Simulation summary

- Rb$_2$InBiBr$_6$ (R3): SCAN cell volume per atom 39.6 Å³/atom
- Au2RuF8 (P-1): HSE06 hybrid DFT computed monolayer band gap 0.95 eV
- bilayer with SbI$_3$ on top of antimonene: r2SCAN+rVV10 E$_b$ 10.2 meV/Å^2, interlayer separation 3.80 angstrom, interfacial dipole shift -0.0227 eV
- Fr2AmF8 (I4/mmm): r2SCAN meta-GGA abs(m$_{spin}$) on Am (SOC) 2.99 μ_B, total spin magnetic moment with spin-orbit coupling 2.88 μB per formula unit
- LiCdSb (F-43m): r2SCAN meta-GGA modulus of rigidity 26 GPa, tensile modulus 64 GPa
- Y$_2$Fe$_{14}$B (P4$_2$/mnm): r2SCAN+D3 a 8.696 angstrom, unit cell dimension c 11.930 angstrom; vs measured: a = 8.761, c = 12.032 Å (300 K)
- AlSb(001)/IrSi interface: r2SCAN meta-GGA interface energy E$_{int}$ 0.65 J m-2
- tetragonal CdP$_2$, H interstitial defect ($\mathrm{H_{i}}$), defect formation energy minimized over growth conditions: r2SCAN with HSE06 band edges formation energy in the +1 charge state with the Fermi level at the valence band maximum 0.41 eV, formation energy in the 0 charge state with the Fermi level at the valence band maximum 2.43 eV, formation energy in the -1 charge state with the Fermi level at the valence band maximum 3.30 eV
- Mg$_{11}$Rh$_2$ (I-43m): r2SCAN meta-GGA ΔE$_f$ -0.24 eV atom⁻¹
- Rb2TcH9 (P-62m): r2SCAN+SOC valence-band spin-splitting energy 6 meV, conduction-band spin splitting 0.00 meV
- BaPd$_4$P$_2$ (P4$_2$/mnm): r2SCAN meta-GGA position of the reflectivity dip 460 nm, reflectance at the dip 40 %
- Ca$_4$Mg$_3$ (R-3): r2SCAN meta-GGA modulus of rigidity 11.3 GPa, tensile modulus 29.3 GPa, Poisson ratio 0.30, density 1.68 g/cm³, bulk modulus −V(∂P/∂V) 24.3 GPa, universal elastic anisotropy (A$_U$) 5.8
- Ca$_4$Sb$_2$Te (I-42d): r2SCAN+SOC thermoelectric power of the undoped crystal at 900 K 481 uV/K
- NbSe$_2$Cl$_2$ (P-1), small electron polaron: r2SCAN+rVV10 self-trapping energy 0.27 eV, depth of the level below the bottom of the conduction band 0.83 eV, lattice distortion energy 0.56 eV, hopping barrier 0.27 eV
- La$_4$GeAs$_2$Se (P2/m): r2SCAN+rVV10 imaginary part of the interband dielectric function at 3 eV 7.4, imaginary part of the interband dielectric function at 5 eV 7.5
- Pt2S3 (C2/m): r2SCAN+D4 modulus of rigidity 25 GPa, tensile modulus 65 GPa
- K2ZrO3 (Pnma): r2SCAN meta-GGA root-mean-square displacement of oxygen atoms along a at 298 K 0.110 angstrom, rms vibrational amplitude of O in the b direction at 298 K 0.116 angstrom, root-mean-square displacement of oxygen along the c axis at 298 K 0.133 angstrom
- Cs$_2$Te$_3$ (Cmc2$_1$): HSE06 hybrid DFT magnetization M 0.00 μB/atom
- GeS$_2$ (P4$_2$/nmc): optB88-vdW+SOC computed largest energy gap near the Fermi level 1.124 eV, computed E$_{gap}$ (HOMO-LUMO) 1.124 eV; vs measured: GeS2 (phase not stated): band gap 3.4 eV
- Ga$_2$SeS$_2$ (Cc): r2SCAN meta-GGA hull distance 10 meV per atom, cohesive energy E$_c$ 3.59 eV atom⁻¹, density 4.07 g/cm³
- Ti$_3$Al(10-10) (P6$_3$/mmc)/BaGeO$_3$(001) (P2$_1$2$_1$2$_1$): r2SCAN+rVV10 minimum atom–atom distance between film and substrate 2.03 angstrom, interface dipole (ID) 2.52 eV
- SrY2Te4 (P2/m): r2SCAN+rVV10 ΔE$_f$ -1.77 eV atom⁻¹
- Ca$_2$ScIn$_9$ (I4/mmm): SevenNet-l3i5 (machine-learned potential) B$_0$ 40 GPa
- BaMo$_3$Te$_3$ (P6$_3$/m): r2SCAN+rVV10 intraband plasma frequency 2.42 eV, square root of the mean-square Fermi velocity 3.40 ×10⁵ m/s, product of resistivity and mean free path 37.5 ×10⁻¹⁶ Ω m², ħω_p,min 0.79 eV, plasma frequency along the direction where it is highest 4.04 eV, ρλ product along the best axis 15.9 ×10⁻¹⁶ Ω m²